vdW-DF2 run on PdIn (Pm-3m), Mg substituting for In, 1 in 16 finished: energy of substitution = -1.0 eV
r2SCAN run on LuMn2Si2 (I4/mmm) finished: absorptive part of the interband relative permittivity at 3 eV = 14, absorptive part of the interband relative permittivity at 5 eV = 8.0